Calculations on n-type carriers in NaAlP2S6 (space group Fdd2) with HSE06 + SOC yield a thermopower S with 1e+18 carriers/cm³ at 600 K of -607 μV/K, a thermopower S with 1e+19 carriers/cm³ at 600 K of -409 μV/K, a thermopower S with 1e+20 carriers/cm³ at 600 K of -216 μV/K and a thermopower S with 1e+21 carriers/cm³ at 600 K of -58 μV/K.
Calculations on valence-band holes in Li2ZrTeO6 (space group R3) with r2SCAN + SOC yield a thermopower S with 1e+18 carriers/cm³ at 600 K of 857 μV/K, a thermopower S with 1e+19 carriers/cm³ at 600 K of 659 μV/K, a thermopower S with 1e+20 carriers/cm³ at 600 K of 461 μV/K and a thermopower S with 1e+21 carriers/cm³ at 600 K of 265 μV/K.
Calculations on valence-band holes in Ge(SO4)2 (space group C2/c) with HSE06 + SOC (remark: The holes are so heavy that they may hop rather than move in bands, which the calculation assumes) yield a thermopower S with 1e+18 carriers/cm³ at 600 K of 868 μV/K, a thermopower S with 1e+19 carriers/cm³ at 600 K of 670 μV/K, a thermopower S with 1e+20 carriers/cm³ at 600 K of 472 μV/K and a thermopower S with 1e+21 carriers/cm³ at 600 K of 274 μV/K.
With r2SCAN + SOC, we obtain for n-type carriers in KNaSe (space group Pnma) a thermopower S with 1e+18 carriers/cm³ at 600 K of -414 μV/K, a thermopower S with 1e+19 carriers/cm³ at 600 K of -223 μV/K and a thermopower S with 1e+20 carriers/cm³ at 600 K of -76 μV/K.
With HSE06 + SOC, we obtain for electrons in AgGa5Se4S4 (space group P-42m) a thermopower S with 1e+18 carriers/cm³ at 600 K of -392 μV/K, a thermopower S with 1e+19 carriers/cm³ at 600 K of -206 μV/K and a thermopower S with 1e+20 carriers/cm³ at 600 K of -96 μV/K.
Calculations on n-type carriers in K4Na2TeO6 (space group P21/c) with HSE06 + SOC yield a thermopower S with 1e+18 carriers/cm³ at 600 K of -479 μV/K, a thermopower S with 1e+19 carriers/cm³ at 600 K of -284 μV/K and a thermopower S with 1e+20 carriers/cm³ at 600 K of -114 μV/K.
With r2SCAN + SOC, we obtain for n-type carriers in Sr2GeF8 (space group C2/m) a thermopower S with 1e+18 carriers/cm³ at 600 K of -536 μV/K, a thermopower S with 1e+19 carriers/cm³ at 600 K of -339 μV/K, a thermopower S with 1e+20 carriers/cm³ at 600 K of -157 μV/K and a thermopower S with 1e+21 carriers/cm³ at 600 K of -44 μV/K.
With HSE06 + SOC, we obtain for electrons in Sr2TiO3F2 (space group P4/nmm) a thermopower S with 1e+18 carriers/cm³ at 600 K of -608 μV/K, a thermopower S with 1e+19 carriers/cm³ at 600 K of -410 μV/K, a thermopower S with 1e+20 carriers/cm³ at 600 K of -212 μV/K and a thermopower S with 1e+21 carriers/cm³ at 600 K of -45 μV/K.
With r2SCAN + SOC, we obtain for holes in ZnS (space group P3m1) a thermopower S with 1e+18 carriers/cm³ at 600 K of 665 μV/K, a thermopower S with 1e+19 carriers/cm³ at 600 K of 468 μV/K, a thermopower S with 1e+20 carriers/cm³ at 600 K of 275 μV/K and a thermopower S with 1e+21 carriers/cm³ at 600 K of 111 μV/K.
With HSE06 + SOC, we obtain for valence-band holes in ordered Sc0.25Ga0.75N (space group Cm) a thermopower S with 1e+18 carriers/cm³ at 600 K of 764 μV/K, a thermopower S with 1e+19 carriers/cm³ at 600 K of 566 μV/K, a thermopower S with 1e+20 carriers/cm³ at 600 K of 368 μV/K and a thermopower S with 1e+21 carriers/cm³ at 600 K of 179 μV/K.
With r2SCAN + SOC, we obtain for n-type carriers in Cu2ZnSiTe2Se2 (space group Fmm2) (remark: The undoped crystal's own electrons and holes change the coefficient by 10 μV/K or more up to 10¹⁸ per cm³ at 600 K and up to 10¹⁹ at 900 K, and the second set's often at heavier doping and lower temperature too. Those values hang on the gap, and on giving electrons and holes the same relaxation time. r2SCAN usually makes a gap too narrow. HSE06 gives these bands a gap of 0.85 eV) a thermopower S with 1e+18 carriers/cm³ at 600 K of -203 μV/K, a thermopower S with 1e+19 carriers/cm³ at 600 K of -233 μV/K and a thermopower S with 1e+20 carriers/cm³ at 600 K of -100 μV/K.
Calculations on n-type carriers in InGa2F9 (space group P321) with r2SCAN + SOC yield a thermopower S with 1e+18 carriers/cm³ at 600 K of -500 μV/K, a thermopower S with 1e+19 carriers/cm³ at 600 K of -304 μV/K and a thermopower S with 1e+20 carriers/cm³ at 600 K of -129 μV/K.